When rhombohedral Li4 Sn1 [R-3m, No. 166] is calculated with r2SCAN meta-GGA, the magnetic moment per formula unit is 0.00 μB.
We ran DFT (PBEsol) on tetragonal Mo1 N1 W1 [P-42_1m, No. 113] and found that its magnetic moment is 0.00 μB/formula unit.
We ran PBE+U on cubic Mn3 Ni4 O12 Pb1 [Im-3, No. 204] (remark: another spin order may be lower) and found that its net magnetic moment per formula unit is 15.10 μB.
When tetragonal Bi1 Sc5 Zn2 [I4/mcm, No. 140] is calculated with r2SCAN meta-GGA, the net magnetic moment is 0.00 μB per formula unit.
We ran HSE06+D3 on tetragonal Cd1 Ge1 In2 N4 [I-42m, No. 121] and found that its net magnetic moment is 0.00 μB per formula unit.
We ran DFT (PBE) on tetragonal Cu1 Fe1 H6 K2 [P4/mmm, No. 123] (remark: another spin order may be lower) and found that its net magnetic moment is 1.70 μB per formula unit.
When orthorhombic Na2 O3 Si1 [Cmc2_1, No. 36] is calculated with r2SCAN meta-GGA, the magnetic moment is 0.00 μB/formula unit.
When trigonal Lu2 O6 U1 [P-3m1, No. 164] is calculated with r2SCAN meta-GGA, the net moment is 0.00 μB/formula unit.
We ran r2SCAN meta-GGA on monoclinic Cr1 F8 K2 Mn1 [P2_1/c, No. 14] (remark: another spin order may be lower) and found that its net moment per formula unit is 7.01 μB.
When tetragonal Au2 Eu1 Mg2 [I4/mmm, No. 139] is calculated with PBEsol+U+SOC (remark: another spin order may be lower), the net moment is 7.20 μB/formula unit.
When La4CoO8 [Cmmm] is calculated with r²SCAN+U (remark: the magnetic order is undecided), the total magnetic moment is 1.00 μB/formula unit.
We ran DFT (PBEsol) on orthorhombic Ag3 In1 Te4 Tl2 [Pmn2_1, No. 31] and found that its total magnetic moment per formula unit is 0.00 μB.
When Cs2RbFeF6 [Fm-3m] is calculated with PBE+U (remark: other calculations of this phase find no net moment), the total spin moment is 5.0 μB/formula unit.
When orthorhombic Co3 Cr2 Ir3 [Fmmm, No. 69] is calculated with rMGGAC (remark: doubtful: the run may have ended in a false, metastable or unconverged electronic or spin state; another spin order may be lower), the magnetic moment is 10.38 μB per formula unit.
When zincblende ZnS [F-43m, No. 216] is calculated with r2SCAN meta-GGA, the total spin moment per formula unit is 0.00 μB.
We ran r²SCAN+rVV10 on rhombohedral K1 Rh1 S2 [R-3m, No. 166] and found that its total spin moment is 0.00 μB per formula unit.
When tetragonal Mn7 O12 Si1 [I4_1/acd, No. 142] is calculated with r²SCAN+U, the total spin moment is 29.0 μB per formula unit.
We ran r2SCAN meta-GGA on trigonal N16 Sc7 Ta8 [P-3m1, No. 164] and found that its magnetic moment is 0.00 μB per formula unit.
We ran r²SCAN+rVV10 on tetragonal Cd3 Se4 Tl2 [P4_2/nnm, No. 134] and found that its total magnetic moment per formula unit is 0.00 μB.
We ran r²SCAN+rVV10 on tetragonal I1 Pd4 Zn3 [I4/mmm, No. 139] and found that its magnetic moment is 0.00 μB per formula unit.
When monoclinic Gd1 Rb1 S1 Se1 [P2/m, No. 10] is calculated with PBEsol+SOC (remark: another spin order may be lower), the magnetic moment is 6.95 μB per formula unit.
We ran r2SCAN meta-GGA on cubic Al1 Mn3 Ni4 [Im-3m, No. 229] and found that its total spin moment per formula unit is 14.85 μB.
We ran HSE06 hybrid DFT on Zn2BeSe2Br2 [P-421m] and found that its total spin moment is 0.00 μB/formula unit.
When monoclinic Cs1 H8 Tc1 [Cc, No. 9] is calculated with r2SCAN meta-GGA, the magnetic moment per formula unit is 0.00 μB.
We ran r²SCAN+rVV10 on tetragonal Ag1 Al1 Be1 Mg1 Se4 [I-4, No. 82] and found that its magnetic moment is 0.00 μB per formula unit.
When tetragonal Ca2 Cl2 Cu3 O4 [I4/mmm, No. 139] is calculated with r²SCAN+U (remark: the magnetic order is undecided), the magnetic moment is 1.00 μB/formula unit.
When Y2MnSbO7 [Imma] is calculated with r2SCAN meta-GGA (remark: other calculations of this phase find no net moment), the net moment is 4.00 μB/formula unit.
When infinite-layer CaFeO2 [P4/mmm, No. 123] is calculated with EV93 (remark: other calculations of this phase find no net moment), the total magnetic moment is 4.00 μB per formula unit.
When hexagonal Cr1 N3 Ta1 W1 [P-6, No. 174] is calculated with DFT (PBEsol) (remark: another spin order may be lower), the total magnetic moment is 2.07 μB/formula unit.
We ran r2SCAN meta-GGA on trigonal Bi2 O12 Te3 [P-3m1, No. 164] and found that its net moment is 0.00 μB/formula unit.
We ran PBE+D3 on tetragonal Co1 Ga3 [P4_2/mnm, No. 136] and found that its net moment is 0.00 μB/formula unit.
When orthorhombic Al4 Ca1 Ni1 [Pmma, No. 51] is calculated with r2SCAN meta-GGA, the total spin moment is 0.00 μB/formula unit.